| compound | symmetry | case | theory | adsorption energy of H by r2SCAN [eV] | adsorption energy of N by r2SCAN [eV] | adsorption energy of H less that of N by r2SCAN [eV] |
|---|---|---|---|---|---|---|
| orthorhombic YMnGe | Pnma | (101) surface plane | DFT-r2SCAN | -1.09 | -2.34 | 1.25 |